First-principles data

## W₇Si₃ (P4/nmm)
r2SCAN results
cell volume V (Z = 4): 590.8 Å³
volume per atom: 14.77 Å³

## CdV2O4 (Fd-3m)
r2SCAN results
volume of the unit cell: 655.2 Å³
number of atoms in the cell: 56
volume per atom: 11.70 Å³

## MoP2 (C2/m)
AM05 results
volume of the unit cell: 170.0 Å³
number of atoms in the cell: 12

## BiSbTe3 (R3m)
PBE+D3 results
cell volume V (hexagonal axes, Z = 3): 501.7 Å³

## NbSe₃Br (C2/m)
r2SCAN+rVV10 results
cell volume: 1070 Å³
number of formula units Z: 8

## ScHf₂Co₃ (P3̄m1)
r2SCAN results
unit cell volume: 188.6 Å³
number of atoms in the cell: 12

## V₃Ag (Pm3̄m)
PBEsol results
cell volume (Z = 1): 55.79 Å³

## CaPtGaAl₂ (I4mm)
HSE06 results
cell volume V: 193.6 Å³
number of formula units Z: 2

## Ca₄ZnO₅ (R3̄m)
r2SCAN+rVV10 results
unit cell volume (hexagonal axes, Z = 3): 381.3 Å³
volume per atom: 12.71 Å³

## FeBiTe (P2₁/c)
r2SCAN results
cell volume V (12 atoms): 260.9 Å³

## TaMnRuIr (F4̄3m)
r2SCAN results
cell volume: 240.0 Å³
number of atoms in the cell: 16

## Nb₃InN (Cmcm)
r2SCAN results
unit cell volume: 320.6 Å³
number of formula units Z: 4
volume per atom: 16.03 Å³

## Ti₂Mo₃CrC₆ (P3m1)
r2SCAN results
volume of the conventional unit cell (Z = 1): 118.0 Å³

## bromide of Millon's base (R3m)
PBE+D4 results
volume of the unit cell (hexagonal axes): 293.2 Å³
number of formula units Z: 3
volume per atom: 24.43 Å³

## Ga₄B₃P₇ (Imm2)
PET-MAD-S 1.6 (machine-learned potential) results
unit cell volume: 451.2 Å³
number of atoms in the cell: 28
volume per atom: 16.11 Å³

## Hf₂Zr₂N₃ (C2/m)
r2SCAN results
cell volume (14 atoms): 189.6 Å³